Calculated properties

HSE06 predicts that CMo$_{2}$ [#164] has a conventional cell volume of 36.72 Å³, a number of atoms in the cell of 3 and a volume per atom of 12.24 Å³.
MACE-MPA-0 (machine-learned potential) gives YLaCO [#160] a conventional cell volume (hexagonal axes, Z = 3) of 205.8 Å³.